## ScOs3B4 (space group Cmcm), gap: HSE06, wavelength: 365, period: 100, width: 30, height: 100
r²SCAN, with independent particles results
film's refractive index n at 365 nm: 3.95
film's extinction coefficient k at 365 nm: 2.41